Simulation summary

SevenNet-0+D3(BJ) (machine-learned potential) run on monoclinic Bi2OS2 in C2/m finished: volume of the unit cell = 432.5 Å³, number of atoms in the cell = 20
r2SCAN run on η-Ti4Zn2N finished: volume of the unit cell (112 atoms) = 1542 Å³
r2SCAN-L run on cubic MgPtNiIn in F-43m finished: volume of the unit cell = 253.9 Å³, number of formula units Z = 4
r2SCAN run on monoclinic CaZn4O5 in C2/m finished: volume of the unit cell = 209.6 Å³, number of formula units Z = 2, volume per atom = 10.48 Å³
PET-OMAD-S (machine-learned potential) run on rhombohedral ordered PbS0.5Se0.5 in R-3m finished: volume of the unit cell (hexagonal axes, 12 atoms) = 324.6 Å³
PBEsol run on tetragonal Ba4SnF10 in I4/m finished: volume of the unit cell = 557.0 Å³, number of atoms in the cell = 30, volume per atom = 18.57 Å³
r2SCAN run on hexagonal Hf2BiP in P63/mmc finished: volume of the unit cell (Z = 2) = 170.0 Å³
HSE06 run on tetragonal Cu16In8Al7ReS32 in P-4 finished: volume of the unit cell = 1286 Å³, number of atoms in the cell = 64, volume per atom = 20.09 Å³
r2SCAN run on hexagonal ZnIn2Ga2O7 in P63/mmc finished: volume of the unit cell (24 atoms) = 287.5 Å³
PBE run on hexagonal MoNbN2 in P-6m2 finished: volume of the unit cell (4 atoms) = 41.50 Å³
r2SCAN+rVV10 run on Tl3Cu3Ta2S8 in C2 finished: volume of the unit cell (32 atoms) = 762.9 Å³
r2SCAN run on Mn3Au5 in C2/m finished: volume of the unit cell (16 atoms) = 268.8 Å³
PBEsol run on Hf2NbC2N in I4mm finished: volume of the unit cell = 138.7 Å³, number of atoms in the cell = 12
r2SCAN+D3(BJ) run on rhombohedral AgAlSSe in R3m finished: volume of the unit cell (hexagonal axes) = 276.8 Å³, number of formula units Z = 3
PBEsol run on rhombohedral PdAgSn6 in R-3 finished: volume of the unit cell (hexagonal axes, 24 atoms) = 584.4 Å³
rMS-RPBEl run on HfSn2NbS8 in C2/m finished: volume of the unit cell (Z = 2) = 582.6 Å³
PET-OMAD-S (machine-learned potential) run on CuAu-ordered GaAlN2 in P-4m2 finished: volume of the unit cell = 43.72 Å³, number of atoms in the cell = 4
r2SCAN run on orthorhombic CsBF4 in Pnma finished: volume of the unit cell = 424.6 Å³, number of formula units Z = 4
r2SCAN+rVV10 run on YPtTiTe5 in P1 finished: volume of the unit cell = 1887 Å³, number of atoms in the cell = 64
PET-OMat-S+D3(BJ) (machine-learned potential) run on orthorhombic SiSe2 in Ibam (remark: doubtful: it relaxed to a cell whose proportions differ from the given one's by over 8%) finished: volume of the unit cell = 324.9 Å³, number of atoms in the cell = 12
r2SCAN run on monoclinic Zr2RuGa3 in Pm finished: volume of the unit cell = 208.9 Å³, number of formula units Z = 2, volume per atom = 17.41 Å³
PBE run on orthorhombic BaHo2ZnO5 in Pnma finished: volume of the unit cell = 503.3 Å³, number of formula units Z = 4
rev-vdW-DF2 run on WMo3SeSTe6 in Pm finished: volume of the unit cell = 287.0 Å³, number of formula units Z = 1
r2SCAN+rVV10 run on orthorhombic AuGaSiO5 in Pmma finished: volume of the unit cell (16 atoms) = 197.3 Å³